DFT results

## Na3MnH6 (R-3)
GGA-PBEsol results
lowest optical phonon frequency at Γ (imaginary shown as negative): 19.58 cm^-1